First-principles data

NbCr3Ga2C2 (P3m1, trigonal) was studied in DFT-r2SCAN, where its ΔE_hull equals 37 meV atom⁻¹, its cohesive energy per atom equals 4.93 eV atom⁻¹, its total density of states (TDOS) at EF equals 0.26 per eV per atom, its unrenormalised electronic heat capacity coefficient equals 4.96 mJ/(mol K²) and its ρ_calc equals 6.79 g/cc.

Within r2SCAN+rVV10, NbMoSe4 (P-6m2) is found to have a ΔE_hull of 16 meV atom⁻¹, a cohesive energy per atom of 4.80 eV atom⁻¹, a total density of states (TDOS) at EF of 0.11 per eV per atom, an unrenormalised electronic heat capacity coefficient of 1.62 mJ/(mol K²) and a ρ_calc of 6.49 g/cc.

Within DFT-r2SCAN, PrOs2B2 (Fddd, orthorhombic) (remark: 4f levels left out) is found to have a ΔE_hull of 0.0 meV atom⁻¹, a total density of states (TDOS) at EF of 0.36 per eV per atom, an unrenormalised electronic heat capacity coefficient of 4.25 mJ/(mol K²), a ρ_calc of 11.85 g/cc and a ΔEf with SOC of -0.488 eV atom⁻¹.

Ba2Pt7Ga12 (P-6, hexagonal) was studied in DFT-r2SCAN, where its ΔE_hull equals 27 meV atom⁻¹, its cohesive energy per atom equals 4.43 eV atom⁻¹, its total density of states (TDOS) at EF equals 0.31 per eV per atom, its unrenormalised electronic heat capacity coefficient equals 15.1 mJ/(mol K²), its ρ_calc equals 10.84 g/cc and its ΔEf with SOC equals -0.697 eV atom⁻¹.

Within DFT-r2SCAN, GdCo4B4 (P42/nmc) is found to have a ΔE_hull of 22 meV atom⁻¹, a cohesive energy per atom of 5.69 eV atom⁻¹, a total density of states (TDOS) at EF of 0.29 per eV per atom, an unrenormalised electronic heat capacity coefficient of 6.12 mJ/(mol K²) and a ρ_calc of 8.29 g/cc.

IrPtSi (F-43m, cubic) was studied in DFT-r2SCAN, where its ΔE_hull equals 0.0 meV atom⁻¹, its cohesive energy per atom equals 6.56 eV atom⁻¹, its total density of states (TDOS) at EF equals 0.28 per eV per atom, its unrenormalised electronic heat capacity coefficient equals 1.98 mJ/(mol K²), its ρ_calc equals 15.4 g/cc and its ΔEf with SOC equals -0.700 eV atom⁻¹.

BaMg2PtAl (P4/mmm, tetragonal) was studied in DFT-r2SCAN, where its ΔE_hull equals 52 meV atom⁻¹, its cohesive energy per atom equals 3.51 eV atom⁻¹, its total density of states (TDOS) at EF equals 0.22 per eV per atom, its unrenormalised electronic heat capacity coefficient equals 2.60 mJ/(mol K²), its ρ_calc equals 5.29 g/cc and its ΔEf with SOC equals -0.555 eV atom⁻¹.

Within DFT-r2SCAN, Ba6RhPd (P-31c, trigonal) is found to have a ΔE_hull of 20 meV atom⁻¹, a cohesive energy per atom of 2.99 eV atom⁻¹, a total density of states (TDOS) at EF of 0.66 per eV per atom, an unrenormalised electronic heat capacity coefficient of 12.32 mJ/(mol K²) and a ρ_calc of 4.40 g/cc.

Within DFT-r2SCAN, BaPd4Ag8 (I4/mmm) is found to have a ΔE_hull of 21 meV atom⁻¹, a cohesive energy per atom of 3.37 eV atom⁻¹, a total density of states (TDOS) at EF of 0.29 per eV per atom, an unrenormalised electronic heat capacity coefficient of 9.0 mJ/(mol K²) and a ρ_calc of 9.73 g/cc.

HfRhPdCu (F-43m, cubic) was studied in DFT-r2SCAN, where its ΔE_hull equals 91 meV atom⁻¹, its cohesive energy per atom equals 5.56 eV atom⁻¹, its total density of states (TDOS) at EF equals 0.50 per eV per atom, its unrenormalised electronic heat capacity coefficient equals 4.68 mJ/(mol K²), its ρ_calc equals 12.4 g/cc and its ΔEf with SOC equals -0.617 eV atom⁻¹.

BaYS2 (R3m) was studied in r2SCAN+rVV10, where its ΔE_hull equals 86 meV atom⁻¹, its cohesive energy per atom equals 5.47 eV atom⁻¹, its total density of states (TDOS) at EF equals 0.54 per eV per atom, its unrenormalised electronic heat capacity coefficient equals 5.12 mJ/(mol K²) and its ρ_calc equals 4.68 g/cc.

Within DFT-r2SCAN, PdZn2Al (P6_3/mmc, hexagonal) is found to have a ΔE_hull of 67 meV atom⁻¹, a cohesive energy per atom of 3.07 eV atom⁻¹, a total density of states (TDOS) at EF of 0.21 per eV per atom, an unrenormalised electronic heat capacity coefficient of 2.00 mJ/(mol K²) and a ρ_calc of 7.18 g/cc.